DFT results

Crystal  Space group  System  Theory  Remark  Result
Pm-3m BaSnO₃(100) covered by P6₃mc KSnAs(10-10)  -  -  r²SCAN+rVV10  -  ideal work of separation 1.15 J m-2; shortest nearest-neighbour distance across the interface 2.35 Å; dipole-induced potential shift at the interface -0.923 eV
Ag₆ClF₅  No. 12  -  r2SCAN  -  energy offset between the first and second valence bands 0.03 eV
Al₃PAs₂  No. 119  at p = 3 GPa  PBEsol  doubtful: two programs disagree under PBEsol  c-axis κ_lat at 300 K 37.09 W m-1 K-1
PtGaGe  F-43m  (110) surface, 4.2 Å film  HSE06  -  E_vac − E_F 4.62 eV
Al₂CO  No. 115  -  PBEsol  -  formation energy -1.25 eV/atom
Ti5VC3  Cmmm  -  r2SCAN  -  elastic constant C11 396 GPa; elastic constant C12 83.2 GPa; elastic constant C13 109 GPa; elastic constant C22 410 GPa; elastic constant C23 106 GPa; elastic constant C33 394 GPa
Ba2SrUO6  Fm-3m  -  r2SCAN  -  net magnetic moment μ 0.00 μB per atom
Cr2PaTiO8  I-4m2  -  r²SCAN+U  -  E_hull 267 meV/atom; D_calc 5.91 g/cm^3; formation energy per atom including spin-orbit coupling -2.738 eV/atom